[DFT (LDA)] Cs3RbAs4H4 in P1, No. 1, at p = 1 GPa: calculated smallest direct gap = 0.665 eV
[r2SCANh] KPt2Se3 in R-3m, No. 166: calculated smallest direct gap = 1.599 eV
[DFT-HSE06] Ga4B3P7 in R3, No. 146: calculated smallest direct gap = 2.838 eV
[HSEsol] Be5STe4 in R3m, +2% biaxial strain in the (10-10) plane, other dimensions held: calculated smallest direct gap = 2.507 eV